First-principles data

| Compound | Space group | Case | Functional | Remark | Result |
|---|---|---|---|---|---|
| Ba3AlF9 | Pnma, orthorhombic | S dopant on a F site (SF), 4c position, (x, y, z) = (0.36, 0.25, 0.65) | HSE06 hybrid DFT | further charges may be stable | transition level ε(+3/+1) measured from the VBM 2.87 eV; transition level ε(+3/+1) measured down from the CBM 6.08 eV; transition level ε(+1/0) measured from the VBM 3.41 eV; transition level ε(+1/0) measured down from the CBM 5.54 eV; transition level ε(0/−1) measured from the VBM 4.13 eV; transition level ε(0/−1) measured down from the CBM 4.82 eV |
| Ba4Ga2O7 | P21/c, monoclinic | N dopant on an O site (NO), 2a (0, 0, 0) | HSE06 hybrid DFT | - | transition level ε(+3/+2) measured from the VBM 1.11 eV; transition level ε(+3/+2) measured down from the CBM 3.93 eV; transition level ε(0/−1) measured from the VBM 2.04 eV; transition level ε(0/−1) measured down from the CBM 3.01 eV |
| cubic Sc2O3 | Ia-3 | O vacancy | HSE06 hybrid DFT | - | transition level ε(−1/−2) measured from the VBM 5.66 eV; transition level ε(−1/−2) measured down from the CBM 0.06 eV |
| monoclinic calcium gallate | - | Li dopant on a Ca site (LiCa), on the 4e position, fractional coordinates 0.46, 0.24, 0.15 | r²SCAN with HSE06 band edges | - | transition level ε(+3/+2) measured from the VBM 0.17 eV; transition level ε(+3/+2) measured down from the CBM 4.71 eV; transition level ε(0/−1) measured from the VBM 1.25 eV; transition level ε(0/−1) measured down from the CBM 3.63 eV |
| tetragonal yttrium oxyfluoride | - | O-on-F antisite (OF) | DD-RSH-CAM | further charges may be stable | transition level ε(0/−1) measured from the VBM 2.35 eV; transition level ε(0/−1) measured down from the CBM 6.06 eV |
| cesium nitrite | P3121, trigonal | Ba dopant on a Cs site (BaCs) | r²SCAN with HSE06 band edges | further charges may be stable | transition level ε(+1/0) measured from the VBM 2.18 eV; transition level ε(+1/0) measured down from the CBM 2.11 eV |
| C40 chromium disilicide | P6222, hexagonal | H at an interstitial site (H_i) | HSE06 hybrid DFT | - | transition level ε(+1/0) measured from the VBM 0.88 eV; transition level ε(+1/0) measured down from the CBM 0.49 eV |
| ZnSiAsP | I212121, orthorhombic | Si-on-Zn antisite (SiZn) | HSE06 hybrid DFT | - | transition level ε(+2/+1) measured from the VBM 1.23 eV; transition level ε(+2/+1) measured down from the CBM 0.59 eV; transition level ε(+1/0) measured from the VBM 1.49 eV; transition level ε(+1/0) measured down from the CBM 0.32 eV |